crystal; case; theory; remark; lowest zone-centre optic mode frequency (negative when imaginary) [cm^-1]
B2 AlPd; ε_biax = +2.4% in the (001) plane; r2SCAN meta-GGA; doubtful: the k-mesh, or the interpolation on it, may be too coarse; 223.9